Simulation summary

formula, system, functional, remark, result
C49-TiSi₂(010)/Si(001) interface with interstitial Cl, 1.69×10¹⁴ per cm², hybrid DFT (HSE06), another sort of site lies lower; a lone dopant may differ; an idealized interface; the same calculation in r2SCAN failed its lab check, ΦBn 0.75 eV; p-type Schottky barrier height 0.40 eV
amorphous P0.8Ti0.2O2.4 on 4H-SiC, -, r²SCAN with hybrid band edges, a learned potential made the glass; this method failed a lab check: barrier for electrons, conduction-band offset ΔEc (P₀.₈Ti₀.₂O₂.₄ minus 4H-SiC) 2.639 eV
Co(0001) deposited on MgWO₄(010) (wolframite type), -, r²SCAN+rVV10 with HSE06 band edges, -, n-SBH 0.75 eV
monolayer GeSe supported on Bi(0001), -, r²SCAN+rVV10 with HSE06 band edges, "this method failed a lab check: a barrier's change between two contacts, against spectra", n-SBH 0.986 eV; p-SBH 0.884 eV
cubic LaAlO₃(110) covered by tetragonal Pd₄Se(100), -, r²SCAN+rVV10 with HSE06 band edges, this method failed a lab check: a barrier's change between two metals on one substrate, n-SBH 1.78 eV; p-SBH 3.08 eV
NbO on GaN(10-10), -, r²SCAN with HSE06 band edges, this method failed its lab check, n-SBH 0.91 eV; p-SBH 2.24 eV
GaN(0001̄) contacted by RhSi, -, r²SCAN with HSE06 band edges, this method failed its lab check, n-SBH -0.58 eV; p-SBH 3.74 eV
InAs(110) contacted by VSi₂, -, r²SCAN with HSE06 band edges, this method failed a lab check: a barrier's change between two contacts on one III–V crystal; this method failed a lab check: a barrier's change between two nitrides or other such compounds on Si or Ge, n-SBH -0.654 eV; p-SBH 0.903 eV